Calculated properties

compound  symmetry  method  result
ScTi<sub>2</sub>V  P4/mmm  r2SCAN + spin-orbit coupling  m<sub>L</sub>(Sc) with spins along the c direction -0.003 μ_B; m<sub>L</sub>(Ti) with spins along the c direction -0.004 μ_B; m<sub>L</sub>(V) with spins along the c direction -0.017 μ_B; μ<sub>orb</sub> of Sc (spins ∥ a) -0.003 μ_B; μ<sub>orb</sub> of Ti (spins ∥ a) -0.006 μ_B; μ<sub>orb</sub> of V (spins ∥ a) -0.019 μ_B
CrCoGaC  P-3m1  r2SCAN + spin-orbit coupling  m<sub>orb</sub>(Co) for M ∥ [0.50 1 0.10] 0.004 μ_B
CoIr<sub>2</sub>  P-3m1  r2SCAN + spin-orbit coupling  m<sub>L</sub>(Co) with spins along the c direction 0.091 μ_B
Ni14IrPt  Amm2  r2SCAN + spin-orbit coupling  μ<sub>orb</sub> of Ir (spins ∥ a) 0.041 μ_B; μ<sub>orb</sub> of Pt (spins ∥ a) 0.043 μ_B; m<sub>L</sub>(Ir) with spins along the c direction 0.048 μ_B; m<sub>L</sub>(Pt) with spins along the c direction 0.057 μ_B